Simulation summary

[PET-MAD-S 1.6 (machine-learned potential)] intermetallic FeMn3Ni3 [R3m, No. 160], uniaxial strain ε = +0.8% along [0001]: volume per atom = 10.4 A^3/atom
[r2SCAN+rVV10] WNCl3 [P-1, No. 2]: m*_DOS,h = 3.8 mₑ, effective density of states at the valence band edge at 300 K = 1.9e+20 cm⁻³, energy separation between the two highest valence bands = 0.11 eV
[G0W0 from r2SCAN (with r2SCAN's spin-orbit coupling added)] CdZn4Se4S [Imm2, No. 44]: theoretical lowest direct G₀W₀ quasiparticle gap including SOC = 2.53 eV, theoretical direct QP gap minus fundamental QP gap (G_0W_0, SOC included) = 0.00 eV
[r2SCAN+U] copper cobalt chromium fluoride (CuCoCrF6) [P-31c, No. 163]: number of electrons in occupied 3d states per Cu atom = 9.8, DOS-weighted average of E − E_VBM over occupied Cu 3d states = -0.49 eV, number of electrons in occupied 3d states per Co atom = 7.1, DOS-weighted average of E − E_VBM over occupied Co 3d states = -5.10 eV, number of electrons in occupied 3d states per Cr atom = 3.9, DOS-weighted average of E − E_VBM over occupied Cr 3d states = -4.81 eV
[PBEsol] scandium vanadium oxide (ScVO3) [R3c, No. 161]: theoretical E_gap = 0.00 eV
[r2SCAN+rVV10 with HSE06 band edges] monolayer ZrNI stacked on monolayer HfSeS (remark: this method failed a lab check: barrier for holes): ΔEv (bottom layer relative to the top layer) = -0.760 eV
[r²SCAN] GdAuIn [P-62m]: imaginary dielectric function ε2 (interband only) at 3 eV = 15, imaginary dielectric function ε2 (interband only) at 5 eV = 5.7
[r2SCAN+rVV10 with HSE06 band edges] monolayer PtSe2/IrTe2 interface (remark: this method failed a lab check: a barrier's change between two contacts, against spectra): Schottky barrier Φn = 0.792 eV, Schottky barrier Φp = 0.950 eV
[r²SCAN] intermetallic UCu4Al8 [I4/mmm, No. 139], neutral vacant aluminum site, Wyckoff position 8j (0.28, 0.5, 0), Al-rich limit: defect formation energy = 0.99 eV
[BEEF-vdW] intermetallic CaLaPrZn [I4/mmm, No. 139]: volume per atom = 33.9 A^3/atom
[Boltzmann equation in PET-OMat, on a structure that the potential relaxed and DFT didn't] half-Heusler TiPtSn [F-43m, No. 216], temperature: 300: coherence fraction κC/κL at 300 K (MLIP, BTE) = 0.48 %, relative weight of the four-phonon channel in the scattering of phonons that carry heat, from MLIP-based Boltzmann transport at 300 K = 5.6 %, phonon mean free path at 50% cumulative lattice thermal conductivity at 300 K (BTE, machine-learning potential) = 179.9 nm, MLIP lattice thermal conductivity in the a direction at 300 K from the phonon BTE = 17.56 W/m·K, lattice contribution to the thermal conductivity along b at 300 K (Boltzmann transport, ML interatomic potential) = 17.56 W/m·K, c-axis phonon thermal conductivity κph at T = 300 K (Boltzmann transport equation, MLFF) = 17.56 W/m·K
[r2SCAN+rVV10] CaCrO4 (101) (I4_1/amd) with a Co2FeAl (110) (Fm-3m) overlayer: closest atomic contact across the interface = 1.82 Å, interface dipole potential = -1.58 eV